DFT results

Mo2Cu3O9 (001) surface (Pnma), O termination above O and Mo
functional: r²SCAN
outer atoms move out from slab middle (O): -0.06 Å

3R-NiAgO2 (01-12) surface, O termination above AgNi
functional: r²SCAN
outer atoms move out from slab middle (O): -0.07 Å

B2 RuSc (111) surface, half a plane of Ru termination above Sc
functional: r²SCAN
outer atoms move out from slab middle (Ru): -0.49 Å

Cr2Ta (10-11) surface (P63/mmc), half a plane of Cr termination above 2 Cr
functional: r²SCAN
outer atoms move out from slab middle (Cr): -0.39 Å

Sc3SiSe2 (131) surface (C2/c), Sc3SiSe2 termination above Sc3SiSe2
functional: r²SCAN
outer atoms move out from slab middle (Se): 0.13 Å
outer atoms move out from slab middle (Si): 0.12 Å

Hf3Te2 (I4/mmm), (001) surface, ending in Te over Hf
functional: r²SCAN+rVV10
outer atoms move out from slab middle (Te): 0.00 Å

B1 ScN (110) surface, half a plane of ScN termination above ScN
functional: r²SCAN
outer atoms move out from slab middle (Sc): -0.21 Å
outer atoms move out from slab middle (N): -0.18 Å

B20 PtAl (P213), (110) surface, ending in Pt over PtAl
functional: r²SCAN
outer atoms move out from slab middle (Pt): -0.24 Å

Rh3NbMg2 (10-12) surface (P-3m1), Rh3NbMg2 termination above Rh3NbMg2
functional: r²SCAN
outer atoms move out from slab middle (Mg): 0.26 Å
outer atoms move out from slab middle (Nb): -0.17 Å

MgPSe2S (001) surface (C2/m), 2 Se termination above S
functional: r²SCAN+rVV10
outer atoms move out from slab middle (Se): 0.01 Å

Sc7GeS5 (001) surface (Cmcm), half a plane of S termination above Sc, S and Sc
functional: r²SCAN
outer atoms move out from slab middle (S): 0.07 Å

TiHf5N6 (10-1) surface (C2/m), TiHf5N6 termination above TiHf5N6
functional: r²SCAN
outer atoms move out from slab middle (N): 0.07 Å
outer atoms move out from slab middle (Hf): -0.10 Å
outer atoms move out from slab middle (Ti): -0.20 Å

CdSO4 (010) surface (Cmcm), 2 O termination above S
functional: r²SCAN
outer atoms move out from slab middle (O): -0.21 Å

Ta5S8 (C2/m), (201) surface, ending in Ta over S
functional: r²SCAN+rVV10
outer atoms move out from slab middle (Ta): -0.31 Å

GdH3 (10-11) surface (P63/mmc), Gd termination above 2 H
functional: r²SCAN
outer atoms move out from slab middle (Gd): -0.10 Å

FeTi2O10P2 (100) surface (P21/c), half a plane of Fe termination above O
functional: r²SCAN+U
outer atoms move out from slab middle (Fe): -0.83 Å